{"compound": "YPdAs", "space_group": "P6₃mc, #186", "method": "LDA", "unit-cell volume (6 atoms) [Å³]": 112.7}